Computed values

## MoAgCl6 (R-3), -1% axial strain in the [1-100] direction
PBEsol+DMFT results
electronic heat capacity coefficient γ: 40.144 mJ/(mol K²)

## L12 Pd3Sn (Pm-3m), -1.5% biaxial strain in the (111) plane
PBEsol+DMFT results
electronic heat capacity coefficient γ: 1.484 mJ/(mol K²)

## NiAu (P4/nmm)
PBEsol+DMFT results
electronic heat capacity coefficient γ: 19.166 mJ/(mol K²)

## Ti2Zr2O (P4/mmm), on the lattice of Hf2Zr2O
PBEsol+DMFT results
electronic heat capacity coefficient γ: 13.755 mJ/(mol K²)

## Ni4ZnAl3 (P4/mmm)
PBEsol+DMFT results
electronic heat capacity coefficient γ: 9.584 mJ/(mol K²)

## VCo3 (Pm-3m)
PBEsol+DMFT results
electronic heat capacity coefficient γ: 11.736 mJ/(mol K²)

## (100)-oriented Co2Pt5Ni3 surface (C2/m), d_slab = 8.1 Å
PBEsol+DMFT results
electronic heat capacity coefficient γ: 185.0 mJ/(mol K²)

## Ti3Sn (Pm-3m)
PBEsol+DMFT results
electronic heat capacity coefficient γ: 18.020 mJ/(mol K²)

## VRhSb (F-43m), (110) surface, 4.2 Å film
PBEsol+DMFT results
electronic heat capacity coefficient γ: 25.116 mJ/(mol K²)

## Cu3NiSe4 (P-43m)
PBEsol+DMFT results
electronic heat capacity coefficient γ: 13.320 mJ/(mol K²)

## Fe2Zr2CSi2 (C2/m), (100) surface, 7.9 Å film
PBEsol+DMFT results
electronic heat capacity coefficient γ: 35.553 mJ/(mol K²)

## MoIr (Pm-3m)
PBEsol+DMFT results
electronic heat capacity coefficient γ: 10.936 mJ/(mol K²)

## CsCl-type FeAl, (111) biaxial strain, ε = +0.8%
PBEsol+DMFT results
electronic heat capacity coefficient γ: 11.478 mJ/(mol K²)

## SrTiPt2Ga (I-4m2)
PBEsol+DMFT results
electronic heat capacity coefficient γ: 15.525 mJ/(mol K²)

## BaCo2Si (P63/mmc), (0001) biaxial strain, ε = -2.4%
PBEsol+DMFT results
electronic heat capacity coefficient γ: 15.572 mJ/(mol K²)

## ScFe4Au (F-43m)
PBEsol+DMFT results
electronic heat capacity coefficient γ: 196.02 mJ/(mol K²)

## CrV2MoN4 (P-3m1), ordered, space group P-3m1, 18% unlike pairs
PBEsol+DMFT results
electronic heat capacity coefficient γ: 9.912 mJ/(mol K²)

## CrFe5Al4 (P4/mmm), +0.75% axial strain in the [001] direction
PBEsol+DMFT results
electronic heat capacity coefficient γ: 47.97 mJ/(mol K²)

## ScCo2Zr (Fm-3m)
PBEsol+DMFT results
electronic heat capacity coefficient γ: 14.772 mJ/(mol K²)

## Ta2Mn (I4/mcm)
PBEsol+DMFT results
electronic heat capacity coefficient γ: 14.037 mJ/(mol K²)

## ReRh2 (Cmcm)
PBEsol+DMFT results
electronic heat capacity coefficient γ: 4.578 mJ/(mol K²)

## (101)-oriented NbRh surface (P4/mmm), d_slab = 4.6 Å
PBEsol+DMFT results
remark: doubtful: the cells may differ in a second way, such as a distortion that only some of them made, so their differences needn't come from the stated change
electronic heat capacity coefficient γ: 8.638 mJ/(mol K²)

## Pt4Ni4Ga (I4/mmm)
PBEsol+DMFT results
electronic heat capacity coefficient γ: 50.400 mJ/(mol K²)

## Hf4RuN4 (I4/m)
PBEsol+DMFT results
electronic heat capacity coefficient γ: 20.115 mJ/(mol K²)